We ran rev-vdW-DF2 on SiC$_2$O$_4$ (space group C2/c) and found that its unit cell volume (28 atoms) is 366.0 Å³ and its volume per atom is 13.07 Å³.